r2SCAN run on ScMgZn2 in Fm-3m finished: imaginary part of the interband dielectric function at 0.5 eV = 11, imaginary part of the interband dielectric function at 0.75 eV = 15, imaginary part of the interband dielectric function at 1 eV = 29, imaginary part of the interband dielectric function at 1.25 eV = 33, imaginary part of the interband dielectric function at 1.5 eV = 19, imaginary part of the interband dielectric function at 2 eV = 12
r2SCAN run on rubidium silicofluoride in Fm-3m finished: E above hull = 0.0 meV per atom, cohesive energy of the solid = 4.69 eV per atom, ρ_calc = 3.50 g/cm^3 [measured: density = 3.332 g/cm³ (293 K)]
r²SCAN+D3(BJ) run on TaSn3SSe7 in P3m1, (0001)-plane biaxial strain: +0.5% finished: strain along the (0001) plane normal = -0.352 %
HSE06 run on GdSnS in P4/nmm finished: lowest optical phonon frequency at Γ (imaginary shown as negative) = -39.35 cm^-1